* PbIn$_{2}$S$_{4}$ (100) (Pnma), top layer S, then In: DFT-r2SCAN theoretical surface band gap 1.48 eV
* distorted antiperovskite Ca$_{3}$AsN (001), top layer 2 Ca, then Ca: DFT-r2SCAN theoretical surface band gap 0.70 eV